formula; symmetry; functional; logarithmic derivative of the magnetic moment with respect to volume; bulk modulus under hydrostatic loading [GPa]
Ni6GaSn; P-6m2; DFT (r2SCAN); 3.89; 190
ScTaFeCo; P4mm; DFT (r2SCAN); 2.05; 141
MnInVF6; C2; r²SCAN+U; 0.00; 29.1
MgNbMn4; F-43m; DFT (r2SCAN); 2.13; 60.2
Cr3RuN; Pm-3m; DFT (r2SCAN); 2.00; 161
Ba4ZnIn; P4/mmm; r²SCAN+rVV10; 1.19; 15.4
Ce3Sn; Pm-3m; DFT (r2SCAN); 1.81; 38.3
MgVRh4Ga2; P4/mmm; DFT (r2SCAN); 1.44; 194
NiFeN; P4/mmm; DFT (r2SCAN); 0.98; 198
Ni3Fe2Sb(PO4)6; R3; r²SCAN+U; 0.30; 136
FeRhPd2; P4mm; DFT (r2SCAN); 0.39; 184
InRh5S8; F-43m; DFT (r2SCAN); 0.14; 115